Calculated properties

Task: estimate the r2SCAN+rVV10 result for monoclinic Cs2RbK3Br6 (C2/m).
Answer: atomic volume 39.6 Å³ per atom

Task: estimate the PET-MAD-S 1.6+D3(BJ) (machine-learned potential) result for C<sub>20</sub>H<sub>18</sub> (#5) (at 4.5 GPa) (remark: without LO-TO splitting).
Answer: maximum zone-center phonon frequency (no LO-TO splitting) 3224 cm^-1

Q: What does r2SCAN+U and HSE06 give for NiAsO<sub>3</sub> (#1)?
A: The ε(0) is 8.7.

Task: estimate the HSE06 result for InGaPSb (Pmm2).
Answer: calculated lowest direct bandgap 0.547 eV

Task: estimate the r2SCAN with spin–orbit coupling result for W<sub>3</sub>MoSe<sub>6</sub>S<sub>2</sub> (#156) (remark: The undoped crystal's own electrons and holes change the coefficient by 10 μV/K or more up to 10¹⁸ per cm³ at 600 K and up to 10¹⁹ at 900 K, and the second set's often at heavier doping and lower temperature too. Those values, of which some even have their sign reversed, hang on the gap, and on giving electrons and holes the same relaxation time. r2SCAN usually makes a gap too narrow. HSE06 gives these bands a gap of 0.78 eV).
Answer: undoped Seebeck coefficient at room temperature in the density-of-states scattering model -690 μV K⁻¹, undoped Seebeck coefficient at 600 K in the density-of-states scattering model -396 μV K⁻¹ and undoped Seebeck coefficient at 900 K in the density-of-states scattering model -287 μV K⁻¹

Q: What does r2SCAN+rVV10 give for SrCuAlTe<sub>3</sub> (#11)?
A: The hole effective mass along the b axis is 0.19 m0, the hole eff. mass (13° from [101]) is 1.9 m0 and the hole eff. mass (9° from [10−1]) is 10 m0.

Q: What does r2SCAN+U give for MgFe3(P2O7)2 (P21/c)?
A: The nearest-neighbour bond length d(P–O) is 1.50 Å, the nearest-neighbour bond length d(Fe–O) is 2.01 Å and the nearest-neighbour bond length d(Mg–O) is 2.17 Å.

Task: estimate the r2SCAN with HSE06 band edges result for substitutional zirconium on the scandium site (Zr<sub>Sc</sub>) in SrCuScSe<sub>3</sub> (#11) (in the growth that favours it most).
Answer: formation energy with the Fermi level at midgap 0.24 eV

Q: What does r2SCAN give for Yb<sub>2</sub>SnGe<sub>2</sub> (#127)?
A: The wavelength of the dip in reflectivity is 660 nm and the R at the reflectance dip is 54 %.

Q: What does GW (G0W0@PBE) give for NiAs-type NbS (P63/mmc) (started as NiAs type)?
A: The density of electronic states g(E) within roughly 0.2 eV on either side of the Fermi level is 0.642 states/eV per atom and the ⟨v<sub>F</sub>⟩ is 5.807 10⁵ m/s.

Task: estimate the r2SCAN+rVV10 result for Y<sub>3</sub>AlTe<sub>6</sub> (#36).
Answer: elastic modulus c<sub>11</sub> 94.6 GPa, elastic modulus c<sub>12</sub> 28.0 GPa, elastic modulus c<sub>13</sub> 27.9 GPa, elastic modulus c<sub>22</sub> 78.5 GPa, elastic modulus c<sub>23</sub> 20.9 GPa and elastic modulus c<sub>33</sub> 87.5 GPa

Task: estimate the r2SCAN result for Zr10Si7 (P-31m) (remark: metallic, and in good metals electrons carry most of the heat).
Answer: Pugh ratio (K/G) 1.60, v<sub>l</sub> 6.55 km s⁻¹, S-wave velocity V<sub>S</sub> 3.82 km s⁻¹, average sound velocity 4.24 km s⁻¹, T<sub>D</sub> 473 K and minimum lattice thermal conductivity κ<sub>min</sub> 1.1 W/(m K)

Task: estimate the r2SCAN result for Dy<sub>2</sub>O<sub>3</sub> (dysprosium sesquioxide) (#206).
Answer: effective mass of electrons 0.51 m0

Q: What does r2SCAN+rVV10 give for BaBi<sub>2</sub>SnS<sub>6</sub> (#146)?
A: The elastic modulus c<sub>11</sub> is 71.1 GPa, the elastic modulus c<sub>12</sub> is 62.7 GPa, the elastic modulus c<sub>13</sub> is 45.2 GPa, the elastic modulus c<sub>33</sub> is 66.0 GPa, the elastic modulus c<sub>44</sub> is 18.7 GPa and the elastic modulus c<sub>14</sub> is -7.5 GPa.

Task: estimate the r2SCAN result for Sc2In (P-62m).
Answer: DOS at the Fermi level 0.67 per eV per atom

Task: estimate the r2SCAN result for Ba2MgSeO6 (Fm-3m) (at 600 K).
Answer: phonon frequency below which 50% of the heat is carried for a grain size of 100 nm 80 cm^-1 and phonon frequency below which 90% of the heat is carried for a grain size of 100 nm 227 cm^-1